Cl2 F4 K1 Ta1 in P4₂/mcm, no. 132
functional: r²SCAN
unit cell volume (Z = 2): 344.8 Å³

As3 Cl1 Mn5 O12 in P6₃/m, no. 176
functional: r2SCAN+U
unit cell volume (Z = 2): 529.6 Å³

CdHg3Zn3S7 in R3m
functional: PBEsol
unit cell volume (hexagonal axes, Z = 3): 949.0 Å³

La16 Mo7 O48 S1 in Cm, no. 8
functional: HSE06
unit cell volume: 2297 Å³
number of formula units Z: 2

Ag4SnSiS2Te4 in Cm
functional: PBEsol
unit cell volume: 656.3 Å³
number of formula units Z: 2

YPdAgIn in F-43m
functional: r²SCAN
unit cell volume (Z = 4): 321.9 Å³

Ca2OTe in P4/nmm
functional: LDA
unit cell volume: 172.0 Å³
number of formula units Z: 2

Ge1 Lu1 Nb1 in P4/nmm, no. 129
functional: r2SCAN+rVV10
unit cell volume: 119.7 Å³
number of atoms in the cell: 6

half-Heusler CdCuSb
functional: PBE+D3
unit cell volume (Z = 4): 248.6 Å³

C₆H₁₆N₂S₄W in P-1, no. 2
functional: r2SCAN+rVV10
unit cell volume: 627.6 Å³
number of atoms in the cell: 58
volume per atom: 10.82 Å³

MgTa2S4 in Pnnm
functional: SOGGA
unit cell volume (Z = 2): 242.7 Å³

indium metal in Pm-3m, no. 221
functional: AM05
unit cell volume (1 atom): 27.44 Å³

H4 Pt1 Sr1 in Immm, no. 71
functional: HISS
unit cell volume: 148.1 Å³
number of atoms in the cell: 12
volume per atom: 12.34 Å³

Cd4 Mg1 O6 Zn1 in Cm, no. 8
functional: SevenNet-l3i5 (machine-learned potential)
unit cell volume (24 atoms): 367.7 Å³
volume per atom: 15.32 Å³

Ag2TaNbO6 in R3
functional: HSE06
unit cell volume (hexagonal axes): 366.3 Å³
number of atoms in the cell: 30

cristobalite-like boron orthophosphate
functional: SevenNet-l3i5+D3(BJ) (machine-learned potential)
unit cell volume: 127.3 Å³
number of atoms in the cell: 12
volume per atom: 10.61 Å³